Computed values

| Crystal | Symmetry | Theory | rms thermal displacement of Rb atoms parallel to c at 298 K [angstrom] | u$_{rms}$,⊥c(Rb, 298 K) [angstrom] | rms thermal displacement of Te atoms parallel to c at 298 K [angstrom] | u$_{rms}$,⊥c(Te, 298 K) [angstrom] |
|---|---|---|---|---|---|---|
| Rb$_{2}$Te$_{2}$ | P-62m, hexagonal | r2SCAN+rVV10 | 0.194 | 0.171 | 0.149 | 0.190 |